Calculated properties

Formula	Space group	Method	Cell volume (Z = 1) [Å³]	Volume per atom [Å³]
Zn3Cd2MgSe6	Pmm2	PET-OMAD-S+D3(BJ) (machine-learned potential)	288.3	24.02